Simulation summary

Q: What does r2SCAN give for tetragonal Mg-Pd-In compound MgPd15In4 (P4/mmm)?
A: The avg. Bader charge (Mg) is 1.62 e, the avg. Bader charge (Pd) is -0.34 e and the avg. Bader charge (In) is 0.85 e.

Q: What does PET-OMAD-S (machine-learned potential) give for rhombohedral Pb3Hg2SSe4 (R3m)?
A: The ΔH_f is -0.26 eV/atom.

Q: What does r2SCAN give for cubic Ce-Pu-Co-Sn compound Ce6PuCoSn2 (Fm-3m)?
A: The n(Pu 5f) per atom summed over filled states is 6.0, the centre of gravity of the occupied Pu 5f states with respect to the Fermi energy is -0.72 eV, the n(Co 3d) per atom summed over filled states is 7.8, the centre of gravity of the occupied Co 3d states with respect to the Fermi energy is -2.11 eV, the n(Sn 5s) per atom summed over filled states is 1.4 and the centre of gravity of the occupied Sn 5s states with respect to the Fermi energy is -6.76 eV.

Task: estimate the BEEF-vdW result for trigonal calcium cadmium antimonide CaCd2Sb2 (P-3m1) (under an applied pressure of 4 GPa).
Answer: calculated bandgap 0.29 eV

Task: estimate the r2SCAN+rVV10 result for I4/mmm In(101) deposited on Pmmm KAuO2(011) (remark: this method failed a lab check: work of separation).
Answer: work of separation 0.60 J/m2

Task: estimate the r2SCAN result for cubic Cu-Au-Sn compound Cu3AuSn (P213).
Answer: free-carrier plasma frequency 5.22 eV, Fermi velocity v_F (rms) 6.48 ×10⁵ m/s and ρ_0λ product 13.1 ×10⁻¹⁶ Ω m²

Q: What does optB88-vdW give for Sn4Se3Te (R-3m) (+0.75% biaxial strain in the (0001) plane)?
A: The calculated bandgap is 0.00 eV.

Task: estimate the r2SCAN+rVV10 result for CsMgAt3 (P63/mmc).
Answer: volume per atom 43.4 Å³/atom

Task: estimate the r2SCAN+rVV10 result for triclinic C13H14AgClN2O4S2 (P-1).
Answer: modulus of rigidity (G) 4.9 GPa, modulus of elasticity 13.1 GPa, Poisson ratio 0.34, crystallographic density D_x 2.02 g/cm3, bulk modulus 10.8 GPa and universal elastic anisotropy index 7.9

Task: estimate the r2SCAN result for cubic cobalt indium boride Co3InB (Pm-3m).
Answer: C11 375 GPa, C12 85.5 GPa and C44 73.3 GPa

Q: What does r2SCAN give for orthorhombic rubidium magnesium phosphide Rb2Mg5P4 (Cmcm)?
A: The electron effective mass is 0.24 m_e.

Q: What does PBE0 give for Al on Si's site next to Al on Si's site in ZrSiO4 (I41/amd)?
A: The (0/-2) level relative to the valence band maximum is 1.54 eV.

Task: estimate the r2SCAN+rVV10 result for K3AcAs2S8 (C2/c).
Answer: ΔH_f -1.12 eV/atom

Task: estimate the GFN1-xTB (tight binding) result for trigonal ordered In0.5Ga0.5P (P3m1) (superlattice with a 2 + 2 repeat).
Answer: Voigt–Reuss–Hill shear modulus 32.07 GPa, VRH Young's modulus 83.62 GPa, ν (Hill average) 0.304, hardness (Vickers, empirical estimate) 4.843 GPa, longitudinal wave speed c_L in a polycrystal 5.180 km s⁻¹ and aggregate shear-wave velocity V_S 2.751 km s⁻¹

Q: What does r2SCAN give for monoclinic Ca-Pd-Bi compound CaPd2Bi2 (P21/m)?
A: The avg. Bader charge (Ca) is 1.44 e, the avg. Bader charge (Pd) is -0.72 e and the avg. Bader charge (Bi) is 0.00 e.

Q: What does r2SCAN give for N substituting for Si at the NiSi(100)/Si(111) interface (1.3×10¹⁴ atoms/cm²) (remark: another sort of site lies lower; an idealized interface; this method failed its lab check)?
A: The change in n-type Schottky barrier height (doped − undoped) is 0.01 eV.

Q: What does r2SCAN give for La6Pb3O2 (I4/mmm)?
A: The volume per atom is 29.7 Å³/atom.

Q: What does HSE06 give for CaSnF6 (R-3)?
A: The calculated direct band gap is 7.90 eV.

Task: estimate the r2SCAN result for monoclinic silver indium tungsten oxide AgInW2O8 (C2/c) (T = 600 K).
Answer: lattice thermal conductivity along the a axis 2.0 W/mK, lattice thermal conductivity κ_l in the b direction 1.4 W/mK and phonon thermal conductivity parallel to c 3.1 W/mK

Task: estimate the LDA result for trigonal Sc2GeSb2Te7 (P-3m1).
Answer: ΔH_f -0.54 eV/atom

Task: estimate the r2SCAN result for a sheet of Pt2STe3.
Answer: VBM depth below vacuum 4.90 eV

Task: estimate the r2SCAN result for tetragonal Rh-Pd-Pt compound Rh4PdPt5 (P4/mmm).
Answer: saturation magnetisation μ_0M_s 0.074 T and spin polarization at the Fermi level -1 %

Q: What does r2SCAN with HSE06 band edges give for the P self-interstitial (P_{i}) in cubic ordered Ga0.875Al0.125P (F-43m)?
A: The (+1/0) level relative to the valence band maximum is 0.95 eV, the (+1/0) level's depth below the conduction band minimum is 1.32 eV, the (0/-1) level relative to the valence band maximum is 1.29 eV and the (0/-1) level's depth below the conduction band minimum is 0.98 eV.

Q: What does r2SCAN+rVV10 give for rhombohedral gallium sulfide GaS (R-3m)?
A: The bulk modulus B is 36 GPa.
Experimentally, GaS (P63/mmc) has a bulk modulus of 37 GPa.